Calculated properties

## Pd₃Cd (Pmm2)
PBEsol+DMFT results
maximum PM-phase persistent d-shell moment: 0.043 μB
maximum short-time (τ = 0) d-shell moment: 0.616 μB
ratio of the quasiparticle effective mass to the band mass: 1.029

## KCdICl2 (Cmcm)
r2SCAN+rVV10 results
average electron effective mass: 0.42 m0

## ScFePd₆ (P4/mmm)
DFT-r2SCAN results
mean imaginary part of the interband dielectric function from 800 to 2500 nm: 38

## BaMo₆Te₃S₃ (P-6)
r2SCAN+rVV10 results
average Bader charge of Ba: 1.43 e
average Bader charge of Mo: 0.62 e
average Bader charge of Te: -0.71 e
average Bader charge of S: -1.01 e